Calculated properties

Calculations on Ca2GeO4 (space group Pnma) with r2SCAN yield a C_V at 50 K of 16.8 J/(mol K), a C_V at 100 K of 54.6 J/(mol K), a C_V at 200 K of 107.8 J/(mol K), a C_V at 298 K of 134.4 J/(mol K), a C_V at 600 K of 161.7 J/(mol K) and a C_V at 1000 K of 169.4 J/(mol K).

Calculations on Mg₂Ti₂Pt₃ (space group #160) with r2SCAN yield an energy above hull (E_hull) of 36 meV/atom, a cohesive energy of 5.12 eV atom⁻¹, a DOS at the Fermi level of 0.03 per eV per atom, an unenhanced Sommerfeld coefficient γ of 0.49 mJ/(mol K²), a crystallographic density D_x of 10.25 g/cc and a heat of formation with spin-orbit effects included of -0.849 eV atom⁻¹.